formula; symmetry; system; functional; remark; result
CrB-type strontium monosilicide; -; -; r²SCAN; metallic, and in good metals electrons carry most of the heat; "electronic thermal conductivity from the Wiedemann–Franz law at 300 K 18 W/(m·K); bulk modulus divided by modulus of rigidity 1.39; longitudinal wave speed c_L 5.14 km s⁻¹; transverse acoustic velocity 3.11 km s⁻¹; Debye-averaged speed of sound 3.44 km s⁻¹; Debye characteristic temperature 339 K; κ_min 0.69 W/(m·K)"
Zr-Os-Ga compound Zr6Os7Ga16; Fm-3m; -; r²SCAN; -; "bare plasma frequency ω_pl 2.60 eV; root-mean-square Fermi velocity 3.25 ×10⁵ m/s; ρ_0 × λ 28.6 ×10⁻¹⁶ Ω m²"
calcium borohydride borate; Cmc2_1; conduction-band electrons; HSE06+SOC; -; "maximum power factor per unit relaxation time (PF/τ) at 300 K 3.9 ×10¹⁰ W/(m K² s); maximum power factor per unit relaxation time (PF/τ) at 600 K 11 ×10¹⁰ W/(m K² s); maximum power factor per unit relaxation time (PF/τ) at 900 K 18 ×10¹⁰ W/(m K² s)"
Ta3Ru5B2; P4/mbm; electrons; r²SCAN+SOC; The undoped crystal's own electrons and holes change the coefficient by 10 μV/K or more up to 10²¹ per cm³ at 300 K, up to 10²¹ at 600 K and up to 10²¹ at 900 K, and the second set's often at heavier doping and lower temperature too. Those values hang on the overlap, and on giving electrons and holes the same relaxation time. r2SCAN can close a real gap. HSE06 gives these bands no gap; "thermopower S with 1e+18 carriers/cm³ at 600 K -5 uV/K; thermopower S with 1e+19 carriers/cm³ at 600 K -5 uV/K; thermopower S with 1e+20 carriers/cm³ at 600 K -5 uV/K; thermopower S with 1e+21 carriers/cm³ at 600 K -6 uV/K"
La-Ni-Sn compound La2NiSn6; Amm2; -; r²SCAN; -; electronic DOS at the Fermi energy 0.29 per eV per atom
C3H10CdCl2O2S; Pna2_1; -; r²SCAN+rVV10; -; bulk modulus B 14 GPa
magnesium diselenite; Pbcn; chlorine dopant on an oxygen site, 4c lattice site at (0, 0.43, 0.25) in reduced coordinates; r²SCAN with HSE06 band edges; further charges may be stable; "number of unpaired electrons per defect of charge +1 0.00; number of unpaired electrons per defect of charge 0 1; number of unpaired electrons per defect of charge -1 0.00"
Y3BiO3 (yttrium bismuth oxide); C2/m; oxygen vacancy defect, most favourable growth environment for this defect, position 4i, (x, y, z) = (0.34, 0, 0.99); r²SCAN with HSE06 band edges; further charges may be stable; ΔH_f (E_F = E_VBM + E_g/2) 0.21 eV
Cs-Mg-Pb compound Cs2Mg5Pb3; I4/mmm; -; r²SCAN; -; "minimum Mg–Pb interatomic distance 2.96 Å; shortest Mg–Mg distance 3.14 Å; minimum Cs–Pb interatomic distance 3.97 Å"
Ta-W-Mo compound Ta6W5Mo; Immm; -; r²SCAN; -; "Ta 5d orbital occupancy per atom 4.0; DOS-weighted average of E − E_F over occupied Ta 5d states -2.11 eV; W 5d orbital occupancy per atom 5.0; DOS-weighted average of E − E_F over occupied W 5d states -2.02 eV; Mo 4d orbital occupancy per atom 5.3; DOS-weighted average of E − E_F over occupied Mo 4d states -1.97 eV"
YScAg; I4mm; -; r²SCAN; -; enthalpy of formation -0.16 eV per atom
Fe-Pd-Pt compound Fe2PdPt6; C2/m; -; r²SCAN+SOC; -; "magnetocrystalline anisotropy constant 3.12 MJ/m³; E_MAE 1.3 meV per magnetic atom; magnetic anisotropy field H_K 10 T; magnetic hardness parameter κ 2.52; theoretical maximum energy product 122 kJ/m³; spin magnetization 0.78 T"